DFT results

At the DFT-r2SCAN level, tetragonal ordered Sr₀.₅Ca₀.₅O (I4₁/amd) shows an ε(0) of 20.1. According to DFT-r2SCAN, triclinic Cs₂S₂O₅ (P1) has an ε(0) of 5.6. According to DFT-r2SCAN, monoclinic Mg₃ZnGe₄O₁₂ (C2) has an ε(0) of 8.6. At the r²SCAN+U and HSE06 level, tetragonal Cs₄Mn₂PdF₁₂ (I4₁/amd) shows an ε(0) of 6.4. At the DFT-PBEsol level, RbYBiH (R3m) shows an ε(0) of 9.0. According to DFT-PBEsol, trigonal SrHgAsH (P3m1) (remark: doubtful) has an ε(0) of 26.1. According to r²SCAN+U and PBEsol+U, monoclinic BaV₄O₉ (P2/c) has an ε(0) of 18.0. According to r²SCAN and PBEsol+U, rhombohedral GaCr₃HfSe₈ (R3m) has an ε(0) of 15.3. At the r²SCAN and r²SCAN+rVV10 level, huangite (CaAl₆(SO₄)₄(OH)₁₂) shows an ε(0) of 6.5. According to r²SCAN+U and HSE06, orthorhombic LaMoO₄ (Cmcm) has an ε(0) of 17.1. According to DFT-r2SCAN, triclinic Mg₂Cd₂SeS₃ (P1) has an ε(0) of 9.1. According to DFT-PBEsol, AlBP2 (R3m) has an ε(0) of 11.0.